W₅Nb₂Ta₂ (Immm, orthorhombic) by PET-OMat-S (machine-learned potential) => bulk modulus B 237 GPa
cubic MgS(100) with a cubic LaNi₂(100) overlayer by r2SCAN+rVV10 (remark: this method failed a lab check: work of separation) => work of separation W_sep 1.17 J/m2
alpha-InCl by revTPSS => unit-cell parameter a 12.154 Å [measured: a = 12.37 Å (cubic)]
SnO, chlorine diffusing interstitially, tetragonal, 1- charge state by RPA+ on r2SCAN's orbitals (remark: this method missed its lab check) => diffusion barrier in the (0 0 1) plane 0.08 eV
C₉H₁₀O₂ (P2₁, monoclinic) by r2SCAN+rVV10 => elastic constant C44 7.1 GPa, elastic constant C55 6.8 GPa, elastic constant C66 6.9 GPa, elastic constant C15 -0.2 GPa, elastic constant C25 3.3 GPa, elastic constant C35 -2.5 GPa
MgCdO2 (R3m), F on O's site, site 3a at 0 0 0.89 by HSE06 => (0/+1) CTL above the VBM 2.11 eV, (0/+1) CTL below the CBM 0.06 eV
TlBiS₂O₈ (R3̄, rhombohedral) by HSE06 => theoretical bandgap 5.54 eV
AlGaP₂ (P4̄m2, tetragonal), gallium-on-aluminum antisite (GaAl), growth conditions most conducive to defect formation by r2SCAN with HSE06 band edges => ΔEf(q = 0) with the Fermi energy at the VBM 0.01 eV
Pb3RuO7 (Cmmm) by r²SCAN => net magnetization 0.00 μB per atom
Y2Si(PO4)2(P2O7) (P21212), electrons by HSE06 with spin–orbit coupling => (S²σ/τ)_max at T = 300 K 3.0 ×10¹⁰ W/(m K² s), (S²σ/τ)_max at T = 600 K 8.1 ×10¹⁰ W/(m K² s), (S²σ/τ)_max at T = 900 K 14 ×10¹⁰ W/(m K² s)
AlPdSrBa (R3m, rhombohedral) by PBEsol => electrical resistivity at 300 K 60.6 micro-ohm cm
Sr3Zn6Ga3PbGe2 (Fmm2) by r²SCAN => density ρ 6.393 g cm⁻³, mean nearest-neighbor separation 2.722 Å, unit-cell parameter a 6.178 Å, unit-cell parameter b 18.59 Å, cell length c 11.00 Å, mean Ge–neighbor distance (5 nearest neighbors) 2.592 Å